Simulation summary

When Al31BN32 (P-43m) is calculated with r2SCAN, the magnetic moment per formula unit is 0.00 μB. When Rh2CoSn (I4/mmm) is calculated with r2SCAN, the total spin moment is 2.8 μB/formula unit. We ran PBE on PtNi3 (C2/m) and found that its total spin moment is 2.23 μB per formula unit. When CdAs2Te4 (R-3m) is calculated with r2SCAN, the magnetic moment is 0.00 μB per formula unit. When Cr5Ge (P4/mmm) is calculated with r2SCAN, the net moment is 2.03 μB/formula unit. When indium(I) iodide (Cmcm) is calculated with optB86b-vdW, the net magnetic moment is 0.00 μB per formula unit. We ran r2SCAN on zincblende zinc sulphide (F-43m) and found that its net magnetic moment is 0.00 μB/formula unit. When MoMnCo2P2 (Pmn21) is calculated with PBE (remark: another spin order may be lower), the total magnetic moment is 3.17 μB per formula unit. When Hg2SnSe4 (I-4) is calculated with r2SCAN+rVV10, the total magnetic moment is 0.00 μB/formula unit. When L12 Fe3Ga is calculated with PBEsol+SOC, the magnetic moment is 6.94 μB per formula unit. We ran BEEF-vdW on LiLaP (P63/mmc) and found that its total magnetic moment is 0.58 μB per formula unit. We ran r2SCAN on Y7NbV8O32 (I-4) and found that its magnetic moment per formula unit is 0.00 μB.